DFT results

formula; symmetry; theory; remark; total spin moment [μB/formula unit]
Ti2W3O12; Pbcn; r2SCAN meta-GGA; another spin order may be lower; 2.00
tetragonal rubidium copper manganese sulfide RbCuMnS2; I-4m2, #119; DFT (PBEsol); other calculations of this phase find no net moment; 5.0
hexagonal La-Rh-Sn compound LaRh2Sn; P6_3/mmc, #194; r2SCAN meta-GGA; -; 0.00
cubic strontium tantalum hydride SrTaH3; Pm-3m, #221; DFT (PBE); -; 0.00
La2Rh3PtSi4; Ibam; r2SCAN meta-GGA; -; 0.00
orthorhombic AlSbSe3; Cmc2_1, #36; r2SCAN+rVV10; -; 0.00
orthorhombic La-Au-Al compound LaAuAl; Pnma, #62; r2SCAN meta-GGA; -; 0.00
rhombohedral Ca(OTf)2; R-3, #148; r2SCAN+rVV10; -; 0.00
hexagonal PVSe4; P-6m2, #187; PBE+D3(BJ); another spin order may be lower; 0.93
CoNi5; P4/mmm; AM05; -; 4.71
Cr5O6F6; C2/m; r2SCAN+U; -; 12.00
tetragonal silver telluride Ag6Te; P4/mmm, #123; r2SCAN+rVV10; -; 0.00
monoclinic nickel rhodium selenide NiRh2Se4; C2/m, #12; r2SCAN meta-GGA; -; 0.00
hexagonal niobium iron germanide NbFeGe; P-62m, #189; r2SCAN meta-GGA; -; 0.00
MgGa2Te4; P-3m1; HSE06+D3; -; 0.00
VMoO5; P4/n; r2SCAN+U; -; 0.00
L10 CoPt; -; DFT (PBEsol); -; 2.20
tetragonal Gd-Mg-Sn compound GdMgSn; I4/mmm, #139; r2SCAN meta-GGA; -; 0.00
monoclinic Ag-Bi compound Ag11Bi; C2/m, #12; DFT (PBEsol); -; 0.00
tetragonal Ni-Au compound Ni5Au; P4/mmm, #123; r2SCAN+rVV10; another spin order may be lower; 3.58
rhombohedral cobalt rhodium fluoride CoRhF6; R-3, #148; DFT (PBEsol); -; 4.0
trigonal lanthanum scandium niobium oxide LaScNb6O12; P-31m, #162; r2SCANh; -; 0.00
tetragonal lanthanum aluminum nickel oxide La2AlNiO6; P4/mmm, #123; HSE06 hybrid DFT; -; 0.28
tetragonal strontium cobalt nickel oxide Sr2CoNiO5; P4/mmm, #123; DFT (PBE); another spin order may be lower; 4.06
monoclinic aluminum titanium oxide AlTi15O32; Cm, #8; r2SCAN+U; the magnetic order is undecided; 1.00
Rb3KFe2O8; P-3m1; r2SCAN+U; -; 0.00
monoclinic calcium pyrotantalate; C2/m, #12; r2SCAN meta-GGA; -; 0.00
Cs2NaGaF6; Fm-3m; DFT (PBEsol); -; 0.00
MnTe; Fm-3m; rSCAN; not the ground state; 4.96
orthorhombic titanium vanadium oxide TiVO4; C222_1, #20; r2SCAN+U; -; 1.00
tetragonal lead ferrotantalate; I4/m, #87; rMS-RPBEl; not the ground state; 5.0
tetragonal lithium aluminum disulfide; P4_12_12, #92; DFT (PBE); -; 0.00